DFT results

1. CsHgAlSe3 (space group P21/c), temperature: 300: r²SCAN κL along c at room temperature (r2SCAN-BTE) 0.15 W/m-K
2. ZnAlON (space group P3m1), temperature: 300: r²SCAN κL along c at room temperature (r2SCAN-BTE) 45.79 W/m-K, increase in κL from natural abundance to isotopically pure at room temperature in r2SCAN 8.5 %
3. A-type Dy₂O₃, temperature: 300: r²SCAN κL along c at room temperature (r2SCAN-BTE) 5.63 W/m-K
4. MgBeTe₂ (space group #122), temperature: 300: r2SCAN+rVV10 κL along c at room temperature (r2SCAN-BTE) 14.17 W/m-K